Simulation summary

Compound & Space group & Theory & Result \\
\hline
AlAuCa$_4$ & P2$_1$/m, No. 11 & r2SCAN meta-GGA & 5d orbital population per Au atom (occupied states) 9.9; normalized first moment of the occupied Au 5d projected density of states about E$_F$ -4.80 eV; 3p orbital population per Al atom (occupied states) 3.5; normalized first moment of the occupied Al 3p projected density of states about E$_F$ -1.01 eV \\
AlPdMgBa & R3m, No. 160 & r2SCAN meta-GGA & 5p orbital population per Ba atom (occupied states) 6.0; normalized first moment of the occupied Ba 5p projected density of states about E$_F$ -14.27 eV; 4d orbital population per Pd atom (occupied states) 9.5; normalized first moment of the occupied Pd 4d projected density of states about E$_F$ -3.19 eV; 3p orbital population per Al atom (occupied states) 2.9; normalized first moment of the occupied Al 3p projected density of states about E$_F$ -2.08 eV \\
sodium metaborate & R-3c, No. 167 & r2SCAN meta-GGA & 2p orbital population per B atom (occupied states) 1.1; B 2p-band center vs. VBM (occupied states) -5.10 eV; 2p orbital population per O atom (occupied states) 5.0; O 2p-band center vs. VBM (occupied states) -3.09 eV \\
Cu$_2$CoSc$_2$ & I4/mmm, No. 139 & r2SCAN meta-GGA & 3d orbital population per Sc atom (occupied states) 2.0; normalized first moment of the occupied Sc 3d projected density of states about E$_F$ -1.89 eV; 3d orbital population per Co atom (occupied states) 7.9; normalized first moment of the occupied Co 3d projected density of states about E$_F$ -1.89 eV; 3d orbital population per Cu atom (occupied states) 9.7; normalized first moment of the occupied Cu 3d projected density of states about E$_F$ -3.15 eV \\